[MACE-MPA-0 (machine-learned potential)] Co2Cu (P2/m): unit cell volume (Z = 2) = 67.55 Å³, volume per atom = 11.26 Å³
[r2SCAN meta-GGA] CaCuO2 (Cmmm): cell volume = 192.0 Å³, number of formula units Z = 4, volume per atom = 12.00 Å³
[PBE+D3(BJ)] MgF2 (Pbcn): unit cell volume = 133.5 Å³, number of atoms in the cell = 12
[r²SCAN+rVV10] V₂TeI₂ (P-3m1): unit cell volume = 142.2 Å³, number of atoms in the cell = 5
[r2SCAN meta-GGA] C15 Ir₂U (remark: doubtful): volume of the conventional unit cell (24 atoms) = 426.8 Å³
[BEEF-vdW] Al₃Pd₂Co (P4/mmm): unit cell volume = 82.42 Å³, number of formula units Z = 1, volume per atom = 13.74 Å³
[r2SCAN meta-GGA] Hf3SnO8 (Immm): unit cell volume (24 atoms) = 299.3 Å³, volume per atom = 12.47 Å³
[PET-OMat-S (machine-learned potential)] GaZn₂Ni (P6₃/mmc): volume of the conventional unit cell (Z = 2) = 114.2 Å³, volume per atom = 14.27 Å³
[r²SCAN+rVV10] Tl2PbNpCl8 (P2/m): unit cell volume = 376.7 Å³, number of formula units Z = 1
[SevenNet-0 (machine-learned potential)] MoW₃Si₈ (C2/m): conventional cell volume = 328.5 Å³, number of formula units Z = 2
[r2SCAN meta-GGA] RhLaGe (P2₁/c): unit cell volume (Z = 4) = 262.7 Å³, volume per atom = 21.89 Å³
[r2SCAN meta-GGA] chalcopyrite SnZnAs₂: volume of the conventional unit cell (Z = 4) = 404.5 Å³
[BEEF-vdW] IrCoTi₂La (Cmcm): unit cell volume = 383.7 Å³, number of atoms in the cell = 20
[HSE06 hybrid DFT] Sn₂Pb₂Se₂TeS (Cm): unit cell volume (16 atoms) = 467.8 Å³
[DFT (PBEsol)] Sr₄SeTe₃ (Cmmm): cell volume V = 553.1 Å³, number of formula units Z = 2, volume per atom = 34.57 Å³
[HSE06 hybrid DFT] Sn₂SiC (R3m): unit cell volume (hexagonal axes, 24 atoms) = 462.1 Å³, volume per atom = 19.25 Å³
[r2SCAN meta-GGA] Sc3Ti2N5 (R-3m): cell volume V (hexagonal axes, 30 atoms) = 315.0 Å³
[PET-OMAD-S (machine-learned potential)] Si4C3Ge (Cm): cell volume (Z = 2) = 199.0 Å³
[r²SCAN+D3(BJ)] Sn₂Te₃S (Fmm2): cell volume = 1640 Å³, number of formula units Z = 8
[DFT (PBEsol)] PbAg₂CaSSe₃ (P1): unit cell volume = 195.2 Å³, number of formula units Z = 1
[DFT (PBEsol)] HfLi₂Na₂O₄ (P-1) (remark: doubtful: it relaxed to a cell whose proportions differ from the given one's by over 8%): volume of the conventional unit cell = 106.8 Å³, number of formula units Z = 1
[DFT-LDA] AgScSe₂ (P-42₁m): volume of the conventional unit cell = 162.5 Å³, number of atoms in the cell = 8, volume per atom = 20.31 Å³
[PET-OMAD-S+D3(BJ) (machine-learned potential)] ordered Cd₀.₅Zn₀.₅S (R3m): unit cell volume (hexagonal axes) = 255.1 Å³, number of atoms in the cell = 12
[DFT (PBEsol)] TiRh (P-6m2): cell volume V = 29.39 Å³, number of formula units Z = 1, volume per atom = 14.70 Å³
[r2SCAN meta-GGA] NbPt₂Ge (Pmma): unit-cell volume = 132.7 Å³, number of formula units Z = 2, volume per atom = 16.59 Å³
[PET-OMat-S (machine-learned potential)] Rh₂NiTi₃ (P4/mmm): cell volume (6 atoms) = 86.95 Å³
[r²SCAN+rVV10] GeSeS (I2₁2₁2₁): unit-cell volume (Z = 4) = 302.4 Å³, volume per atom = 25.20 Å³
[DFT (PBEsol)] ordered InP₀.₈As₀.₂ (Imm2): volume of the conventional unit cell = 518.4 Å³, number of atoms in the cell = 20
[r2SCAN meta-GGA] In₄CdP₄Se (R3m): unit cell volume (hexagonal axes, 30 atoms) = 789.6 Å³
[r²SCANh] Ga2SbP (I-42d): cell volume = 383.5 Å³, number of formula units Z = 4
[r2SCAN meta-GGA] Au₂Cu₂Mn (C2/m): cell volume V = 146.5 Å³, number of atoms in the cell = 10, volume per atom = 14.65 Å³
[LC-ωPBE] IrPbLiH₆ (F-43m): unit-cell volume = 383.1 Å³, number of atoms in the cell = 36, volume per atom = 10.64 Å³